Q: What does SCAN give for Hf2CN4 (P-3m1) (under uniaxial strain of -1% in the [0001] direction)?
A: The calculated smallest direct gap is 2.930 eV.

Task: estimate the r²SCAN result for Ca3Mg7Zn4 (C2/m).
Answer: interband ε2 at 3 eV 5.5 and interband ε2 at 5 eV 3.0

Task: estimate the HSE result for a selenium monovacancy (V_Se) in Zn5Se4S (R3m) (on the 3a site, fractional coordinates 0, 0, 0.95) (remark: further charges may be stable).
Answer: (+2/0) level relative to the valence band maximum 1.30 eV, (+2/0) level's depth below the conduction band minimum 1.15 eV, (0/−2) level relative to the valence band maximum 2.40 eV and (0/−2) level's depth below the conduction band minimum 0.05 eV

Task: estimate the r²SCAN result for Ga2GeO5 (Pnnm).
Answer: ε∞ 3.28, ionic dielectric constant ε_ion 5.44, index of refraction 1.81, birefringence δ 0.017, reflectance in the transparent region below the gap 0.083 and electronic polarisability 10.1 Å³ per formula unit

Task: estimate the r2SCANh result for scheelite SrWO4 (I41/a).
Answer: formation enthalpy -2.87 eV per atom
Experimentally, it has a formation enthalpy of -1639.7 kJ/mol (tetragonal, 298 K).

Task: estimate the r²SCAN result for Y2Be2SiO7 (P-42_1m) (temperature: 600 K).
Answer: lattice thermal conductivity (kL) 4.1 W/(m·K), isotopically pure lattice thermal conductivity 4.1 W/(m·K), phonon thermal conductivity for a grain size of 100 nm 3.2 W/(m·K), phonon thermal diffusivity 1.2 mm²/s, heat capacity at constant volume (Cv) 3.44 MJ/(m³ K) and heat-capacity-weighted mean anharmonic linewidth relative to frequency (%) 3.4

Q: What does r²SCAN give for Ti4SnP2S (P-6m2)?
A: The DOS at EF is 0.65 per eV per atom.

Task: estimate the HSE result for chalcopyrite zinc silicon diarsenide (under uniaxial strain of +1.2% in the [001] direction).
Answer: ⟨ε⊥⟩ -0.377 %

Task: estimate the HSE result for CaGd4O7 (P-1).
Answer: calculated smallest direct gap 5.32 eV

Task: estimate the r2SCAN+rVV10 result for TlAsS2 (P2_1/c).
Answer: mean atoms-in-molecules (AIM) basin volume for Tl 29.5 Å3, mean atoms-in-molecules (AIM) basin volume for As 20.0 Å3 and mean atoms-in-molecules (AIM) basin volume for S 26.8 Å3

Task: estimate the r2SCAN+U result for MgTiO2 (C2).
Answer: atomic volume 10.1 Å3/atom

Task: estimate the r²SCAN result for Y3Cu4Ge2Si2 (Immm).
Answer: bulk modulus 111 GPa

Q: What does r2SCAN+rVV10 give for Rb2VSe5 (C2)?
A: The net magnetic moment μ is 0.00 μB/atom.

Q: What does r²SCAN give for SrYIrO6 (P-31c)?
A: The 4d-projected local density of states at the Fermi level per eV per strontium atom is 0.055, the 4d-projected local density of states at the Fermi level per eV per yttrium atom is 0.060, the 5d-projected local density of states at the Fermi level per eV per iridium atom is 1.52 and the 2p-projected local density of states at the Fermi level per eV per oxygen atom is 0.46.

Task: estimate the HISS result for Co2In3 (P-3m1) (remark: doubtful).
Answer: atomic volume 19.9 Å3/atom

Q: What does r2SCAN+U give for CuNi2(PO4)2 (P2_1/c) (temperature: 600 K)?
A: The lattice thermal conductivity (kL) is 4.6 W/(m·K), the isotopically pure lattice thermal conductivity is 4.6 W/(m·K), the phonon thermal conductivity for a grain size of 100 nm is 3.5 W/(m·K), the phonon thermal diffusivity is 1.4 mm²/s, the heat capacity at constant volume (Cv) is 3.32 MJ/(m³ K) and the heat-capacity-weighted mean anharmonic linewidth relative to frequency (%) is 3.2.